compound & space group & functional & result \\
\hline
rhombohedral ScBO$_{3}$ & R$\bar{3}$c & PBE & volume of the conventional unit cell (hexagonal axes, 30 atoms) 234.0 Å³; volume per atom 7.800 Å³ \\
orthorhombic lanthanum copper gold germanide La$_{4}$Cu$_{2}$AuGe & Pmm2 & HSE06 & volume of the conventional unit cell (8 atoms) 214.7 Å³ \\
K2NiF4-type Ca$_{2}$SiO$_{4}$ & I4/mmm & rev-vdW-DF2 & volume of the conventional unit cell (14 atoms) 151.4 Å³ \\
CdHgSe2 & I-42d & HSE06 & volume of the conventional unit cell (16 atoms) 468.8 Å³ \\
zinc-blende GaSb & F-43m & PBE & volume of the conventional unit cell (Z = 4) 240.0 Å³ \\
hexagonal titanium germanide TiGe$_{2}$ & P6/mmm & PBE & volume of the conventional unit cell (3 atoms) 50.41 Å³; volume per atom 16.80 Å³ \\
GeSbS & C2/m & rev-vdW-DF2 & volume of the conventional unit cell (Z = 4) 325.7 Å³ \\
tetragonal intermetallic Ca$_{5}$Ag$_{4}$Al & P4/mmm & HSE06 & volume of the conventional unit cell 262.1 Å³; number of atoms in the cell 10 \\